Simulation summary

* GdGeSbO6 in P312: r2SCAN shifted to the HSE06 gap refractive index extrapolated to infinite wavelength 1.88, high-frequency dielectric constant ε_∞ 3.53, index of refraction n for 589 nm light 1.90, birefringence Δn at long wavelengths 0.033, birefringence value (Δn) at λ = 589 nm 0.034, Abbe value 50